DFT results

Calculations on tetragonal SrNiPdGa$_{2}$ (I$\bar{4}$m2) with DFT-r2SCAN yield a ΔH$_{f}$ of -0.54 eV atom⁻¹.

With DFT-r2SCAN, we obtain for orthorhombic ScZr$_{2}$Ru (Immm) a Sc 3d orbital occupancy per atom of 1.7, a normalized first moment of the occupied Sc 3d projected density of states about E$_{F}$ of -1.62 eV, a Zr 4d orbital occupancy per atom of 3.1, a normalized first moment of the occupied Zr 4d projected density of states about E$_{F}$ of -1.86 eV, a Ru 4d orbital occupancy per atom of 7.4 and a normalized first moment of the occupied Ru 4d projected density of states about E$_{F}$ of -2.53 eV.

Calculations on body-centered cubic W(100)/orthorhombic Cu$_{2}$ZnSiS$_{4}$(110) with r2SCAN+rVV10 with HSE06 band edges (remark: this method failed a lab check: a barrier's change between two metals on one substrate) yield an n-type Schottky barrier of 1.29 eV and a p-type Schottky barrier of 1.41 eV.

Calculations on the (10-11) surface of RbTbSe2 (R-3m) (ending in half a plane of Rb over Se) with r2SCAN+rVV10 yield an E$_{surf}$ of 0.63 J/m^2.

Calculations on triclinic La$_{5}$Y$_{11}$O$_{24}$ (P1) with DFT-r2SCAN yield an elastic modulus c$_{45}$ of 9.1 GPa, an elastic modulus c$_{46}$ of -0.6 GPa and an elastic modulus c$_{56}$ of -0.1 GPa.

Calculations on cubic SiBr$_{4}$ (I$\bar{4}$3m) (pressurized to 1 GPa) with HSE06+BSE yield an E$_{B}$ of the lowest-lying direct exciton of 1.541 eV and a refractive index at 589 nm including excitonic effects of 1.894.

With DFT-r2SCAN, we obtain for monoclinic Zr$_{4}$Ir$_{3}$Pt (Pm) a volume of 18.6 Å³/atom.

With DFT-r2SCAN, we obtain for monoclinic Eu$_{5}$Pd$_{2}$ (C2/c) a DOS at the Fermi level of 0.81 per eV per atom.

With r2SCAN+rVV10, we obtain for monoclinic C$_{12}$H$_{14}$Cl$_{2}$N$_{2}$Zn (C2/c) an average Bader volume of N of 12.8 Å^3, an average Bader volume of H of 5.8 Å^3, an average Bader volume of Zn of 12.0 Å^3, an average Bader volume of C of 11.1 Å^3 and an average Bader volume of Cl of 32.6 Å^3.

Calculations on Ca2VPt4Ge3 (P-4m2) with DFT-r2SCAN yield a magnitude of e²qQ/h at the V site of 1.98 MHz and a position of the highest-frequency peak in the vanadium NQR spectrum of 0.383 MHz.

With DFT-HSE06, we obtain for monoclinic CaCeBr$_{6}$ (C2/m) a computed 1L band gap of 2.36 eV.

With r2SCAN+rVV10, we obtain for monoclinic TlCuCdS$_{2}$ (P2/c) a ΔH$_{f}$ of -0.46 eV atom⁻¹.

With DFT-r2SCAN, we obtain for a (110) slab of monoclinic GdCu$_{2}$O$_{4}$ (C2/c) (outermost layer a half-occupied layer of Cu, subsurface GdO) an E$_{surf}$ of 1.94 J/m^2.

With DFT-HSE06, we obtain for aluminum on the sodium site (AlNa) in monoclinic Rb$_{2}$NaAl$_{6}$F$_{21}$ (C2) (remark: further charges may be stable; By its imaginary polar vibration the perfect crystal would distort at 0 K, and these numbers are for the undistorted form) a trap level E$_{t}$ − E$_{v}$ (2+/0) of 7.45 eV and a trap depth E$_{c}$ − E$_{t}$ (2+/0) of 2.11 eV.

With r2SCAN+U, we obtain for triclinic Sr$_{2}$FeTeO$_{6}$ (P$\bar{1}$) a critical temperature for antiferromagnetic order of 53 K, a magnetic ordering temperature in the mean-field approximation of 72 K, a Curie–Weiss θ of -97 K, a magnon bandwidth of 11 meV, a maximum spin-wave velocity of 6.8 km s⁻¹ and a smallest spin wave velocity of 3.7 km s⁻¹.

Calculations on nitrogen replacing oxygen (NO) (site 2 of 3) in tetragonal Sr$_{2}$MnGe$_{2}$O$_{7}$ (P$\bar{4}$2$_{1}$m) (1 of 28 replaced) with r2SCAN+rVV10 yield a total spin magnetic moment of the cell of 19 μ_B and a maximum local spin moment of 4.165 μ_B.